Computed values

barium arsenide (BaAs) in P-62m was studied in r2SCAN+rVV10 and r2SCAN, where its Froehlich coupling parameter of the electron polaron equals 0.961, its electron polaron binding energy E_p equals 18 meV, its electron-polaron mass m_pol equals 0.35 m_0, its hole Fröhlich coupling constant equals 1.47, its hole-polaron binding energy E_b equals 28 meV and its effective mass of the hole polaron equals 1.1 m_0. amorphous As32Ge32Se36 was studied in r2SCAN+rVV10 (remark: a learned potential made the glass), where its mean Z*_As equals 0.00 e, its mean Z*_Ge equals 1.92 e and its mean Z*_Se equals -1.70 e. SrFe2OS2(021) in Pmmn (outermost layer S, subsurface FeO, S and Fe, from the bulk band edges) was studied in HSE06 hybrid DFT, where its conduction band minimum below the vacuum level equals 2.94 eV. Holes in Ca4MgF10 in I4/m was studied in HSE06 + spin-orbit coupling, where its Seebeck coefficient (1e+18 cm⁻³ doping, 600 K) equals 821 μV K⁻¹, its Seebeck coefficient (1e+19 cm⁻³ doping, 600 K) equals 622 μV K⁻¹, its Seebeck coefficient (1e+20 cm⁻³ doping, 600 K) equals 424 μV K⁻¹ and its Seebeck coefficient (1e+21 cm⁻³ doping, 600 K) equals 230 μV K⁻¹. C12H12CdO6 in C2/c was studied in r2SCAN+rVV10, where its average QTAIM charge of Cd equals 1.39 e, its average QTAIM charge of H equals 0.26 e, its average QTAIM charge of C equals 0.25 e and its average QTAIM charge of O equals -1.26 e. hexagonal BN(0001) on top of orthorhombic CsO(010), lattice match 2 was studied in r2SCAN+rVV10 with HSE06 band edges, where its ΔE_v (BN relative to CsO) equals -2.90 eV and its ΔE_c (BN relative to CsO) equals -0.608 eV. Within r2SCANh, MgHgSi2P4 in I-4 is found to have a V/N of 20.9 Å³ per atom. Within r2SCAN meta-GGA, intermetallic RhZn3 in Pm-3m is found to have a real part of the relative permittivity at 633 nm of -6.2 and an imaginary permittivity ε″ at 633 nm of 6.4.